Simulation summary

r2SCAN+rVV10 with HSE06 band edges gives substitutional chlorine on the selenium site (Cl_Se) in orthorhombic CuP₂Se (Pbca) (remark: further charges may be stable) a N_unpaired (q = 0) of 1 and a N_unpaired (q = -1) of 0.00.

r2SCAN+rVV10 with HSE06 band edges predicts that H vacancy in C19H20O (Cmc21) (site 8b at 0.09 0.03 0.13) has a N_unpaired (q = +1) of 0.00, a N_unpaired (q = 0) of 1 and a N_unpaired (q = -1) of 0.00.

r2SCAN with HSE06 band edges predicts that an interstitial arsenic atom (Asᵢ) in 4H-silicon carbide (remark: further charges may be stable) has a N_unpaired (q = +3) of 0.00, a N_unpaired (q = +2) of 1, a N_unpaired (q = +1) of 0.00, a N_unpaired (q = 0) of 1 and a N_unpaired (q = -1) of 0.00.

r2SCAN with HSE06 band edges gives substitutional chlorine on the oxygen site (Cl_O) in orthorhombic strontium stannate (Cmcm) (Wyck. 8f, x/a = 0, y/b = 0.37, z/c = 0.55) (remark: further charges may be stable) a N_unpaired (q = +1) of 0.00 and a N_unpaired (q = 0) of 1.